DFT results

| Compound | Space group | Method | Magnetic moment [μB/atom] |
|---|---|---|---|
| Co2Zr9P4 | P4/mbm, #127 | r2SCAN meta-GGA | 0.00 |